Task: estimate the r²SCAN result for SrPdGa (P21/c).
Answer: ρλ product along the least favorable axis 42.5 ×10⁻¹⁶ Ω m²

Task: estimate the r²SCAN result for Sn3AlZn4Sr2 (P-4m2).
Answer: ρλ product along the least favorable axis 107 ×10⁻¹⁶ Ω m²

Task: estimate the r²SCAN result for Ni4Fe5 (I4/mmm).
Answer: ρλ product along the least favorable axis 11.2 ×10⁻¹⁶ Ω m² and current spin polarization 83 %

Task: estimate the r2SCAN+rVV10 result for In4Sb3Se (I-42m).
Answer: ρλ product along the least favorable axis 54.5 ×10⁻¹⁶ Ω m²

Q: What does r²SCAN give for SnNb3Se6 (P6322)?
A: The ρλ product along the least favorable axis is 331 ×10⁻¹⁶ Ω m².

Task: estimate the r²SCAN result for Al4Pd2LaSi (P4/nmm).
Answer: ρλ product along the least favorable axis 34.4 ×10⁻¹⁶ Ω m²

Task: estimate the r²SCAN result for AgNi8Sc3 (R3m).
Answer: ρλ product along the least favorable axis 13.4 ×10⁻¹⁶ Ω m² and current spin polarization -5 %

Task: estimate the r²SCAN result for ZnPt5Pd4 (P4/mmm).
Answer: ρλ product along the least favorable axis 13.1 ×10⁻¹⁶ Ω m²

Q: What does r²SCAN give for Zn2Ni3Ca2 (C2/m)?
A: The ρλ product along the least favorable axis is 19.2 ×10⁻¹⁶ Ω m².

Q: What does r²SCAN give for W3V4Ta (Pmmm)?
A: The ρλ product along the least favorable axis is 8.23 ×10⁻¹⁶ Ω m².

Task: estimate the r²SCAN result for Mg14CuSb (P-6m2).
Answer: ρλ product along the least favorable axis 19.2 ×10⁻¹⁶ Ω m²

Q: What does r²SCAN give for Sn4Au2Co (C2/m)?
A: The ρλ product along the least favorable axis is 23.6 ×10⁻¹⁶ Ω m² and the current spin polarization is 32 %.

Q: What does r²SCAN give for In5La4Sr (P4/mmm)?
A: The ρλ product along the least favorable axis is 56.0 ×10⁻¹⁶ Ω m².

Task: estimate the r²SCAN result for In4IrMg (I4/mcm).
Answer: ρλ product along the least favorable axis 21.1 ×10⁻¹⁶ Ω m²

Q: What does r²SCAN give for SnGaHf4C2 (P-6m2)?
A: The ρλ product along the least favorable axis is 28.3 ×10⁻¹⁶ Ω m².

Task: estimate the r²SCAN result for AgPd6Zr (P4/mmm).
Answer: ρλ product along the least favorable axis 14.2 ×10⁻¹⁶ Ω m²

Task: estimate the r²SCAN result for CaHfPd2 (P4/mmm).
Answer: ρλ product along the least favorable axis 13.9 ×10⁻¹⁶ Ω m²

Q: What does r²SCAN give for Y2Fe2Ir3B4 (Fmmm)?
A: The ρλ product along the least favorable axis is 34.2 ×10⁻¹⁶ Ω m².

Q: What does r²SCAN give for Zn7Au2 (P-3m1)?
A: The ρλ product along the least favorable axis is 12.1 ×10⁻¹⁶ Ω m².

Task: estimate the r²SCAN result for Y5ON4 (Immm).
Answer: ρλ product along the least favorable axis 32.7 ×10⁻¹⁶ Ω m²

Task: estimate the r²SCAN result for AgPdMgBa (R3m).
Answer: ρλ product along the least favorable axis 31.6 ×10⁻¹⁶ Ω m²

Task: estimate the r²SCAN result for In2Au2AgMg5 (P4/mbm).
Answer: ρλ product along the least favorable axis 15.9 ×10⁻¹⁶ Ω m²

Task: estimate the r²SCAN result for Rh3Ti2 (I4/mmm).
Answer: ρλ product along the least favorable axis 12.9 ×10⁻¹⁶ Ω m²

Q: What does r²SCAN give for La3Ga3Si (Imm2)?
A: The ρλ product along the least favorable axis is 57.3 ×10⁻¹⁶ Ω m² and the current spin polarization is 39 %.

Q: What does r²SCAN give for MgPd3Al3 (R-3m)?
A: The ρλ product along the least favorable axis is 9.13 ×10⁻¹⁶ Ω m².

Q: What does r²SCAN give for Co3V (P63/mmc)?
A: The ρλ product along the least favorable axis is 18.0 ×10⁻¹⁶ Ω m² and the current spin polarization is -46 %.

Task: estimate the r²SCAN result for In5AgCa (P4/mmm).
Answer: ρλ product along the least favorable axis 14.6 ×10⁻¹⁶ Ω m²

Q: What does r²SCAN give for Cu4Hf2ScSi4 (Immm)?
A: The ρλ product along the least favorable axis is 31.2 ×10⁻¹⁶ Ω m².

Task: estimate the r²SCAN result for Fe12SrB6 (R-3m).
Answer: ρλ product along the least favorable axis 17.9 ×10⁻¹⁶ Ω m² and current spin polarization 56 %

Q: What does r²SCAN give for Ga2RhCa (Pnma)?
A: The ρλ product along the least favorable axis is 41.2 ×10⁻¹⁶ Ω m².

Q: What does r²SCAN give for BiSc6P2Te3 (C2/m)?
A: The ρλ product along the least favorable axis is 71.3 ×10⁻¹⁶ Ω m².

Task: estimate the r²SCAN result for RuCo2ZrB (P4/mmm).
Answer: ρλ product along the least favorable axis 29.5 ×10⁻¹⁶ Ω m²